Computed values

formula  space group  case  functional  remark  result
ordered SnSe1.5S0.5  P-1, #2  hole transport  r2SCAN with spin–orbit coupling  The undoped crystal's own electrons and holes change the coefficient by 10 μV/K or more up to 10¹⁸ per cm³ at 600 K and up to 10¹⁹ at 900 K, and the second set's often at heavier doping and lower temperature too. Those values, of which some even have their sign reversed, hang on the gap, and on giving electrons and holes the same relaxation time. r2SCAN usually makes a gap too narrow. HSE06 gives these bands a gap of 1.06 eV  Seebeck coefficient at 300 K and a carrier concentration of 1e+18 cm⁻³ 679 μV/K; Seebeck coefficient at 300 K and a carrier concentration of 1e+19 cm⁻³ 482 μV/K; Seebeck coefficient at 300 K and a carrier concentration of 1e+20 cm⁻³ 296 μV/K; Seebeck coefficient at 300 K and a carrier concentration of 1e+21 cm⁻³ 127 μV/K
CuSbF6 (copper(I) hexafluoroantimonate)  Fm-3m, #225  hole transport  r2SCAN with spin–orbit coupling  The undoped crystal's own electrons and holes change the coefficient by 10 μV/K or more up to 10²¹ per cm³ at 300 K, up to 10²¹ at 600 K and up to 10²¹ at 900 K, and the second set's often at heavier doping and lower temperature too. Those values, of which some even have their sign reversed, hang on the overlap, and on giving electrons and holes the same relaxation time. r2SCAN can close a real gap. HSE06 gives these bands a gap of 0.42 eV  Seebeck coefficient at 300 K and a carrier concentration of 1e+18 cm⁻³ -14 μV/K; Seebeck coefficient at 300 K and a carrier concentration of 1e+19 cm⁻³ -13 μV/K; Seebeck coefficient at 300 K and a carrier concentration of 1e+20 cm⁻³ -4 μV/K; Seebeck coefficient at 300 K and a carrier concentration of 1e+21 cm⁻³ 67 μV/K
SiO2  P6322  holes  r2SCAN with spin–orbit coupling  -  Seebeck coefficient at 300 K and a carrier concentration of 1e+18 cm⁻³ 702 μV/K; Seebeck coefficient at 300 K and a carrier concentration of 1e+19 cm⁻³ 505 μV/K; Seebeck coefficient at 300 K and a carrier concentration of 1e+20 cm⁻³ 313 μV/K; Seebeck coefficient at 300 K and a carrier concentration of 1e+21 cm⁻³ 152 μV/K
CuInGeSe4  I-4  electrons  HSE06 with spin–orbit coupling  -  Seebeck coefficient at 300 K and a carrier concentration of 1e+18 cm⁻³ -275 μV/K; Seebeck coefficient at 300 K and a carrier concentration of 1e+19 cm⁻³ -109 μV/K; Seebeck coefficient at 300 K and a carrier concentration of 1e+20 cm⁻³ -41 μV/K
BaGa4O7  C2/c, #15  n-type carriers  r2SCAN with spin–orbit coupling  -  Seebeck coefficient at 300 K and a carrier concentration of 1e+18 cm⁻³ -368 μV/K; Seebeck coefficient at 300 K and a carrier concentration of 1e+19 cm⁻³ -181 μV/K; Seebeck coefficient at 300 K and a carrier concentration of 1e+20 cm⁻³ -53 μV/K